1. KCa4(BO3)3 in Ama2, Tb on Ca's site, site 4a at 0 0 0.47: r2SCAN with HSE06 band edges number of unpaired electrons outside 4f shells in charge state +1 0.00, number of unpaired electrons outside 4f shells in charge state 0 1, number of unpaired electrons outside 4f shells in charge state -1 0.00
2. K2NiF4-type CdRb2Cl4, Tm substituting for Cd (TmCd): r2SCAN+rVV10 with HSE06 band edges (remark: further charges may be stable) number of unpaired electrons outside 4f shells in charge state +1 0.00, number of unpaired electrons outside 4f shells in charge state 0 1
3. SmCsSiS4 in P212121, Sm on the Cs site (SmCs): r2SCAN+rVV10 with HSE06 band edges (remark: further charges may be stable) number of unpaired electrons outside 4f shells in charge state +2 0.00, number of unpaired electrons outside 4f shells in charge state +1 1, number of unpaired electrons outside 4f shells in charge state 0 0.00
4. defect chalcopyrite Al2ZnSe4, Sm substituting for Zn (SmZn): r2SCAN with HSE06 band edges number of unpaired electrons outside 4f shells in charge state +1 0.00, number of unpaired electrons outside 4f shells in charge state 0 1, number of unpaired electrons outside 4f shells in charge state -1 0.00
5. Ag2CaO4 in I41/a, Nd substituting for Ca (NdCa): r2SCAN with HSE06 band edges (remark: further charges may be stable) number of unpaired electrons outside 4f shells in charge state +1 0.00, number of unpaired electrons outside 4f shells in charge state 0 1
6. AgCu2TaSe4 in P-42m, Sm on Ag's site: r2SCAN+rVV10 with HSE06 band edges number of unpaired electrons outside 4f shells in charge state +2 0.00, number of unpaired electrons outside 4f shells in charge state +1 1, number of unpaired electrons outside 4f shells in charge state 0 0.00, number of unpaired electrons outside 4f shells in charge state -1 1
7. Ba3Ca2Si2N6 in C2/c, Pm on Ca's site: r2SCAN with HSE06 band edges (remark: further charges may be stable) number of unpaired electrons outside 4f shells in charge state +1 0.00, number of unpaired electrons outside 4f shells in charge state 0 1